DFT results

With r²SCAN, we obtain for rhombohedral Cu$_{9}$La$_{2}$Y in R-3m a minimum Cu–Cu interatomic distance of 2.46 Å, a first-neighbor distance r(Y–Cu) of 2.98 Å and a first-neighbor distance r(La–Cu) of 3.04 Å.
With r²SCAN, we obtain for tetragonal FeNNi$_{2}$Pd in P4/mmm a first-neighbor distance r(Ni–N) of 1.89 Å, a first-neighbor distance r(Fe–N) of 1.93 Å and a first-neighbor distance r(Fe–Pd) of 2.67 Å.
Calculations on hexagonal C$_{2}$SSnTi$_{4}$ in P-6m2 with r²SCAN yield a first-neighbor distance r(Ti–C) of 2.13 Å, a first-neighbor distance r(Ti–S) of 2.49 Å and a first-neighbor distance r(Ti–Sn) of 2.96 Å.
Calculations on hexagonal PtTe$_{2}$Y$_{6}$ in P-62m with r2SCAN+rVV10 yield a first-neighbor distance r(Y–Pt) of 2.85 Å and a first-neighbor distance r(Y–Te) of 3.23 Å.
Calculations on monoclinic CdI$_{3}$ in C2 with r2SCAN+rVV10 yield a first-neighbor distance r(Cd–I) of 2.80 Å and a minimum I–I interatomic distance of 2.94 Å.
With r²SCAN, we obtain for Ba2Zn4SnSi3 in P4mm a minimum Si–Si interatomic distance of 2.43 Å, a first-neighbor distance r(Zn–Si) of 2.60 Å, a first-neighbor distance r(Sn–Si) of 2.70 Å and a first-neighbor distance r(Ba–Zn) of 3.38 Å.
Calculations on monoclinic Fe$_{2}$Ni$_{5}$Zr$_{2}$ in C2/m with r²SCAN yield a minimum Fe–Fe interatomic distance of 2.32 Å, a first-neighbor distance r(Fe–Ni) of 2.40 Å, a minimum Ni–Ni interatomic distance of 2.40 Å and a first-neighbor distance r(Zr–Ni) of 2.71 Å.
Calculations on Ba2Cu3Ge5 in Ibam with r²SCAN yield a first-neighbor distance r(Cu–Ge) of 2.53 Å and a first-neighbor distance r(Ba–Ge) of 3.31 Å.
Calculations on tetragonal Ag$_{2}$Au$_{2}$La in I4/mmm with r²SCAN yield a minimum Au–Au interatomic distance of 2.77 Å, a first-neighbor distance r(Ag–Au) of 2.82 Å and a first-neighbor distance r(La–Au) of 3.20 Å.
Calculations on FeB-type CuLa with r²SCAN yield a minimum Cu–Cu interatomic distance of 2.59 Å and a first-neighbor distance r(La–Cu) of 2.93 Å.
With r²SCAN, we obtain for La10Sn4O3 in I4/mmm a first-neighbor distance r(La–O) of 2.50 Å and a first-neighbor distance r(La–Sn) of 3.30 Å.
Calculations on monoclinic AuO$_{4}$Te in C2/m with r²SCAN yield a first-neighbor distance r(Te–O) of 1.88 Å and a first-neighbor distance r(Au–O) of 1.97 Å.
With r²SCAN, we obtain for rhombohedral MoTa$_{3}$Zr$_{2}$ in R-3m a first-neighbor distance r(Ta–Mo) of 2.68 Å and a first-neighbor distance r(Zr–Ta) of 3.12 Å.
With r²SCAN, we obtain for orthorhombic Al$_{4}$IrNiY$_{2}$ in Amm2 a first-neighbor distance r(Ni–Al) of 2.45 Å, a first-neighbor distance r(Ir–Al) of 2.54 Å, a first-neighbor distance r(Y–Ni) of 2.84 Å and a first-neighbor distance r(Y–Ir) of 2.87 Å.
With r²SCAN, we obtain for monoclinic Rh$_{3}$Te$_{4}$ in C2/m a first-neighbor distance r(Rh–Te) of 2.61 Å.
Calculations on tetragonal CrO$_{6}$PdSn in P4$_{2}$nm with r²SCAN yield a first-neighbor distance r(Cr–O) of 1.90 Å, a first-neighbor distance r(Pd–O) of 1.98 Å and a first-neighbor distance r(Sn–O) of 2.03 Å.
Calculations on rhombohedral HfPu$_{3}$S$_{8}$Tl$_{3}$ in R-3m with r2SCAN+rVV10 yield a first-neighbor distance r(Hf–S) of 2.57 Å, a first-neighbor distance r(Pu–S) of 2.76 Å and a first-neighbor distance r(Tl–S) of 3.19 Å.
With r²SCAN, we obtain for Zr4CoGe in P4/mcc a first-neighbor distance r(Zr–Co) of 2.72 Å and a minimum Ge–Ge interatomic distance of 2.73 Å.
Calculations on cubic ordered Mg$_{0.5}$Zn$_{0.5}$Ni$_{3}$N in Fm-3m with r²SCAN yield a first-neighbor distance r(Ni–N) of 1.88 Å, a first-neighbor distance r(Mg–Ni) of 2.65 Å and a first-neighbor distance r(Ni–Zn) of 2.65 Å.
Calculations on PrTbNBr3 in C2/m with r2SCAN+rVV10 yield a first-neighbor distance r(Tb–N) of 2.24 Å, a first-neighbor distance r(Pr–N) of 2.43 Å, a first-neighbor distance r(Tb–Br) of 2.92 Å and a first-neighbor distance r(Pr–Br) of 3.01 Å.
With r²SCAN, we obtain for ZrO2 in P42/nmc a first-neighbor distance r(Zr–O) of 2.07 Å.
Calculations on monoclinic BiNa$_{3}$Pu$_{2}$Te$_{6}$ in C2/m with r2SCAN+rVV10 yield a first-neighbor distance r(Bi–Te) of 3.14 Å, a first-neighbor distance r(Pu–Te) of 3.15 Å and a first-neighbor distance r(Na–Te) of 3.21 Å.
Calculations on Zr3Co2In3 in P-62m with r²SCAN yield a first-neighbor distance r(Zr–Co) of 2.73 Å and a first-neighbor distance r(Co–In) of 2.87 Å.
Calculations on tetragonal Ga$_{2}$GeTi$_{5}$ in I4/mcm with r²SCAN yield a minimum Ga–Ga interatomic distance of 2.52 Å, a first-neighbor distance r(Ti–Ga) of 2.62 Å and a first-neighbor distance r(Ti–Ge) of 2.75 Å.